{"formula": "C8H8Cl2CuN4O8", "sg": "C2/c", "xc": "r2SCAN+rVV10", "ΔE_hull [meV/atom]": 748, "E_coh [eV/atom]": 4.23, "mass per unit volume [g/cm3]": 2.20}
{"formula": "alpha-lead(II) oxide", "sg": "P4/nmm", "case": "nitrogen atom occupying an oxygen lattice site (NO)", "xc": "HSE06", "remark": "further charges may be stable", "no-phonon line energy for electron trapping by the defect in charge state 0 [eV]": 1.37, "structural relaxation energy after a defect of charge 0 captures an electron [eV]": 0.36, "average vibrational quantum for electron capture by a centre of charge 0 [meV]": 37, "lower bound on the Huang–Rhys factor S for electron capture in charge state 0": 9.6, "classical activation energy for non-radiative electron capture by a centre of charge 0 [eV]": 0.72, "peak photon energy emitted if electron capture by the 0 charge state is radiative [eV]": 1.01}
{"formula": "tetragonal Nb5Ge3", "xc": "rVV10", "E_form [eV/atom]": -0.4}
{"formula": "wurtzite aluminum nitride", "sg": "P6_3mc", "xc": "PBEsol", "calculated bandgap [eV]": 4.1, "measured": "band gap = 6.2 eV (wurtzite, 298 K)"}
{"formula": "glassy Bi2O3–Ta2O5 (56 mol% Bi2O3, 44 mol% Ta2O5)", "xc": "r2SCAN+rVV10", "remark": "a learned potential made the glass; this method failed its lab check; its conductivities tend to be low", "Allen–Feldman κ at 100 K [W m-1 K-1]": 0.308, "Allen–Feldman κ at 150 K [W m-1 K-1]": 0.412, "Allen–Feldman κ at 200 K [W m-1 K-1]": 0.489, "Allen–Feldman κ at 250 K [W m-1 K-1]": 0.545, "Allen–Feldman κ at 400 K [W m-1 K-1]": 0.635, "Allen–Feldman κ at 500 K [W m-1 K-1]": 0.663}
{"formula": "SrPtAl9", "sg": "P63/mmc", "xc": "r2SCAN", "Pt 5d electron count per atom (filled states)": 9.0, "platinum 5d band centre (filled states only, Fermi level at zero) [eV]": -5.27, "Al 3p electron count per atom (filled states)": 2.2, "aluminum 3p band centre (filled states only, Fermi level at zero) [eV]": -3.86}
{"formula": "C7H6ClN5", "sg": "P21/c", "xc": "r2SCAN+rVV10", "conduction-band effective mass [m_0]": 4.30}
{"formula": "hexagonal LuGaO3 (lutetium gallium oxide)", "sg": "P6_3cm", "xc": "r2SCAN", "calculated smallest direct band-gap energy E_g,dir [eV]": 3.35}
{"formula": "monoclinic arsenic pentaselenide (As2Se5)", "sg": "C2/m", "xc": "rev-vdW-DF2", "lattice constant a [Å]": 12.90, "cell parameter along the b axis [Å]": 3.688, "mass per unit volume [g/cm3]": 5.130, "⟨d_NN⟩ [Å]": 2.504, "interaxial angle β in the conventional cell [degrees]": 115.1, "measured": "As2Se5 (amorphous, glass): density = 4.53 g/cm³"}
{"formula": "Ti4AgIn5", "sg": "P4/mmm", "case": "(001) surface, ending in Ag over In and, on the other side, ending in In over Ti, In and Ti", "xc": "r2SCAN", "mean surface excess energy per unit area [J/m²]": 0.94, "average tensile surface stress (τ_11 + τ_22)/2 [N/m]": 0.4}
{"formula": "B-tantala", "sg": "C2/c", "xc": "r2SCAN", "linear thermal expansion coefficient α_a at 300 K [ppm/°C]": 3.9, "b-axis CTE at 300 K [ppm/°C]": 2.7, "linear thermal expansion coefficient along the c axis at 300 K [ppm/°C]": 1.5, "measured": "Ta2O5 (phase not stated): linear thermal expansion coefficient = 0.55 10⁻⁶/K, linear thermal expansion coefficient = 0.8 10⁻⁶/K (273 to 673 K, read from graph)"}
{"formula": "rhombohedral BaGeF", "sg": "R-3m", "xc": "r2SCAN", "ε″ (interband, 3 eV)": 13, "ε″ (interband, 5 eV)": 3.8}
{"formula": "rhombohedral KGaAl2Br8 (potassium gallium aluminum bromide)", "sg": "R-3", "xc": "r2SCAN+rVV10", "E_form [eV/atom]": -1.3}
{"formula": "EuCrTeO6", "sg": "P-31c", "xc": "r2SCAN", "magnitude of the Eu spin magnetic moment with spin-orbit coupling [Bohr magnetons]": 6.11, "magnitude of the Cr spin magnetic moment with spin-orbit coupling [Bohr magnetons]": 2.25, "total spin magnetic moment with spin-orbit coupling [μB per formula unit]": 8.97}
{"formula": "Ba2SeH2", "sg": "I4/mmm", "xc": "HSE06", "lowest zone-centre optic mode frequency (negative when imaginary) [1/cm]": 70.91}
{"formula": "rock-salt lead selenide", "case": "lanthanum atom occupying a lead lattice site (LaPb), in the growth that favours it most", "xc": "r2SCAN+rVV10 with HSE06 band edges", "remark": "further charges may be stable", "E_f(q = +1, E_F = E_VBM) [eV]": -0.66, "E_f(q = 0, E_F = E_VBM) [eV]": 0.06}